Calculated properties

According to r²SCAN, AuScS<sub>2</sub> (P2/c) has a cell volume V of 173.5 Å³ and a number of atoms in the cell of 8.
According to r²SCAN, CsRbAuP (Ama2) has a volume of the conventional unit cell of 534.7 Å³ and a number of formula units Z of 4.
According to GGA-PBE, NbW<sub>2</sub> (I4/mmm) has a cell volume (Z = 2) of 99.93 Å³.
According to r²SCAN+rVV10, CaAuAs (P63/mmc) has a unit cell volume (6 atoms) of 131.9 Å³ and a volume per atom of 21.98 Å³.
According to PBE+U, CsCoO<sub>2</sub> (Cmce) has a unit cell volume (Z = 8) of 641.3 Å³.
At the GGA-PBEsol level, In4AsSb3 (Fmm2) shows a cell volume of 1055 Å³ and a number of atoms in the cell of 32.
According to r²SCAN, Ni2Au (P-3m1) has a volume of the conventional unit cell of 39.79 Å³ and a number of atoms in the cell of 3.
According to r²SCAN+rVV10, CoGa<sub>2</sub> (Fddd) has a unit cell volume (24 atoms) of 313.4 Å³.